compound, symmetry, method, volume of the unit cell [Å³], number of atoms in the cell, volume per atom [Å³]
tetragonal Ga1 Ti1 Zr4, P4/mmm, DFT (PBEsol), 120.3, 6, 20.06